Calculated properties

r²SCAN gives KOsSi [P4/nmm] an rms Fermi velocity of 4.17 10⁵ m/s, an ω_p (E ∥ a) of 3.76 eV, a b-axis plasma frequency of 3.76 eV and an ω_p (E ∥ c) of 0.71 eV.
r²SCAN gives Ba4PbBi3O12 [C2/m] an rms Fermi velocity of 6.12 10⁵ m/s, an ω_p (E ∥ a) of 1.95 eV, a b-axis plasma frequency of 2.21 eV and an ω_p (E ∥ c) of 2.70 eV.
r²SCAN predicts that PbGe2Te4 [R-3m] has an rms Fermi velocity of 5.78 10⁵ m/s, an ω_p (E ∥ a) of 4.31 eV, a b-axis plasma frequency of 4.31 eV and an ω_p (E ∥ c) of 4.42 eV.